At the DFT-LDA level, Sn$_2$Si$_6$C$_7$Ge (P3m1, #156) shows a cell volume V (Z = 1) of 201.5 Å³. At the r2SCAN meta-GGA level, Al$_5$B$_2$P$_2$As$_5$ (R3m, #160) shows a cell volume (hexagonal axes) of 824.4 Å³ and a number of formula units Z of 3. According to DFT (PBE), Al$_3$NiTi$_2$ (P6$_3$/mmc, #194) has a unit cell volume (Z = 2) of 179.0 Å³. According to DFT (PBEsol), copper(II) selenide (CuSe) (F-43m, #216) has a cell volume of 158.1 Å³, a number of formula units Z of 4 and a volume per atom of 19.77 Å³. At the PET-MAD-S 1.6 (machine-learned potential) level, PbHgCu$_2$Te$_4$ (I-42m, #121) shows a cell volume V of 502.3 Å³, a number of atoms in the cell of 16 and a volume per atom of 31.39 Å³. According to r2SCAN meta-GGA, AuGeP (R3m, #160) has a volume of the conventional unit cell (hexagonal axes) of 196.2 Å³ and a number of formula units Z of 3. At the HISS+SOC level, ZnRu$_3$ (I4/mmm, #139) shows a unit cell volume (Z = 2) of 105.5 Å³. At the DFT (PBE) level, FeSi-type osmium monosilicide shows a cell volume of 109.8 Å³, a number of atoms in the cell of 8 and a volume per atom of 13.73 Å³. According to r2SCAN+rVV10, lead bromochloride (PbBrCl) (Pnma, #62) has a unit cell volume of 349.7 Å³, a number of atoms in the cell of 12 and a volume per atom of 29.14 Å³. According to MACE-MPA-0 (machine-learned potential), NbTaLiKO$_6$ (R3, #146) has a volume of the unit cell (hexagonal axes) of 395.8 Å³ and a number of formula units Z of 3. According to DFT (PBEsol), ZrCaN$_2$ (Imma, #74) has a cell volume V of 410.1 Å³ and a number of atoms in the cell of 32. At the DFT (PBEsol) level, BeZnS2 (P-4m2) shows a conventional cell volume (4 atoms) of 66.40 Å³. At the SevenNet-0 (machine-learned potential) level, PZT 50/50 (Pb$_2$ZrTiO$_6$) (Pmm2, #25) shows a unit cell volume (10 atoms) of 145.0 Å³ and a volume per atom of 14.50 Å³. At the MACE-MPA-0 (machine-learned potential) level, BeCo (Pm-3m) shows a volume of the unit cell of 17.31 Å³, a number of atoms in the cell of 2 and a volume per atom of 8.655 Å³. At the DFT (PBEsol) level, Sc2TiB6 (P6/mmm) shows a volume of the conventional unit cell of 83.74 Å³, a number of atoms in the cell of 9 and a volume per atom of 9.304 Å³. According to r2SCAN meta-GGA, Sn$_2$CuMn$_2$ (Pmma, #51) has a volume of the unit cell (Z = 2) of 177.1 Å³.